First-principles data

## Bi2CaS4 in R-3m, no. 166
r2SCAN+rVV10 results
ab-plane effective electron mass: 0.22 m₀

## Sn4Au4Hf3 in I-42m, no. 121
r2SCAN results
ab-plane effective electron mass: 0.88 m₀
me* along c: 0.31 m₀

## BaCo(SO4)2 in P-1
r2SCAN+U results
electron effective mass along the b axis: 35 m₀

## P2O3F4 in Pcca, no. 54
r2SCAN+rVV10 results
a-axis electron effective mass: 0.61 m₀
me* along c: 0.62 m₀
electron effective mass along the b axis: 0.65 m₀

## OsPr6Cs4I13 in C2/m, no. 12
r2SCAN+rVV10 results
electron mass 14° off the ab-plane normal: 2.9 m₀
electron effective mass at 14° from the a axis: 5.3 m₀
electron effective mass along the b axis: 5.9 m₀

## AlCa3P3 in P21/c, no. 14
r2SCAN results
effective electron mass m*e (∥ [101]): 0.40 m₀
electron effective mass along the b axis: 0.72 m₀
me* at 19° from [10−1]: 1.4 m₀

## VCl2F2 in P2/c, no. 13
r2SCAN+U+rVV10 results
me* at 3° from [101]: 2.4 m₀
electron effective mass along the b axis: 7.0 m₀
me* at 2° from [10−1]: 24 m₀

## EuN2H14B2 in Pbcn, no. 60
r2SCAN+rVV10 results
a-axis electron effective mass: 0.55 m₀
electron effective mass along the b axis: 0.81 m₀
me* along c: 0.82 m₀

## HfAg3Y3Te8 in R-3m, no. 166
r2SCAN+rVV10 results
ab-plane effective electron mass: 0.71 m₀
me* along c: 0.41 m₀

## FeMg4O5 in P-1, no. 2
r2SCAN+U results
effective mass of electrons at an angle of 6° to the crystallographic b axis: 4.2 m₀
electron mass 3° off the ab-plane normal: 5.9 m₀
electron effective mass at 10° from the a axis: 7.5 m₀

## C6H21BN3P in Cc
r2SCAN+rVV10 results
electron effective mass along the b axis: 0.71 m₀
me* at 7° from [101]: 0.98 m₀
me* at 22° from [10−1]: 1.8 m₀

## SrSbS2I in P21/m, no. 11
r2SCAN+rVV10 results
electron effective mass along the b axis: 0.14 m₀
electron effective mass me* at 12° from c: 1.3 m₀
CB effective mass me* at 12° from the a* direction: 4.0 m₀

## TcTlCsCl6 in P-31c, no. 163
r2SCAN+rVV10 results
ab-plane effective electron mass: 13 m₀
me* along c: 17 m₀

## MnFr2Cl4 in I4/mmm, no. 139
r2SCAN+U+rVV10 results
ab-plane effective electron mass: 0.36 m₀
me* along c: 0.44 m₀

## MnK2Si4O10 in P-1, no. 2
r2SCAN+U results
me* at 4° from [1−1−1]: 0.49 m₀
me* at 24° from [110]: 0.52 m₀
me* at 17° from [01−1]: 0.54 m₀

## PuNpCsO6 in C2/m, no. 12
r2SCAN results
electron effective mass at 3° from the a axis: 2.2 m₀
electron effective mass along the b axis: 2.5 m₀
electron mass 3° off the ab-plane normal: 9.3 m₀

## TiP2O7 in P21/c, no. 14
r2SCAN results
electron effective mass at 6° from the a axis: 2.9 m₀
electron mass 6° off the ab-plane normal: 5.2 m₀
electron effective mass along the b axis: 6.3 m₀

## K2BaZn2O4 in C2/m
r2SCAN results
me* at 20° from [101]: 0.33 m₀
electron effective mass along the b axis: 0.51 m₀
effective electron mass m*e (∥ [10−1]): 0.53 m₀

## AuYOSe in Cmme, no. 67
r2SCAN results
a-axis electron effective mass: 0.61 m₀
me* along c: 0.84 m₀
electron effective mass along the b axis: 1.2 m₀

## Ac2TlNaTe4 in P2/m, no. 10
r2SCAN+rVV10 results
a-axis electron effective mass: 0.47 m₀
electron effective mass along the b axis: 0.47 m₀
me* (⊥ ab): 0.70 m₀

## CaNb(PO4)2 in C2/m
r2SCAN results
electron effective mass along the b axis: 4.6 m₀
CB effective mass me* at 3° from the a* direction: 5.6 m₀
electron effective mass me* at 3° from c: 18 m₀

## LiUO2(BO3) in P21/c
r2SCAN results
me* along c: 10 m₀
electron effective mass along the b axis: 40 m₀

## NaBaIrF6 in P312
r2SCAN results
ab-plane effective electron mass: 7.3 m₀
me* along c: 6.0 m₀

## Be2AgNaF6 in C2/c, no. 15
r2SCAN results
electron mass 15° off the ab-plane normal: 0.62 m₀
electron effective mass along the b axis: 0.71 m₀
electron effective mass at 15° from the a axis: 0.72 m₀

## TaSrNa5P4 in Cc, no. 9
r2SCAN results
me* at 11° from [101]: 0.55 m₀
electron effective mass along the b axis: 0.92 m₀
me* at 3° from [10−1]: 1.8 m₀

## MnCuTlCl6 in C2, no. 5
r2SCAN+U+rVV10 results
electron mass 15° off the ab-plane normal: 2.0 m₀
electron effective mass along the b axis: 2.6 m₀
electron effective mass at 15° from the a axis: 12 m₀

## Cs2TeCl4F2 in I4/mmm, no. 139
r2SCAN+rVV10 results
ab-plane effective electron mass: 0.60 m₀
me* along c: 24 m₀

## K2S2O7 in C2/c, no. 15
r2SCAN results
me* at 2° from [101]: 0.48 m₀
electron effective mass along the b axis: 0.66 m₀
me* at 27° from [10−1]: 0.68 m₀

## RuKCsO4 in P21/m, no. 11
r2SCAN results
electron effective mass along the b axis: 38 m₀

## C4H6EuN3O7 in P3221, no. 154
r2SCAN+rVV10 results
ab-plane effective electron mass: 25 m₀

## C5H3ClCuNS in P21/c, no. 14
r2SCAN+rVV10 results
electron effective mass at 13° from the a axis: 2.7 m₀
electron effective mass along the b axis: 2.9 m₀
electron mass 13° off the ab-plane normal: 13 m₀

## VMg2O3 in P-3m1, no. 164
r2SCAN+U results
ab-plane effective electron mass: 0.40 m₀
me* along c: 0.40 m₀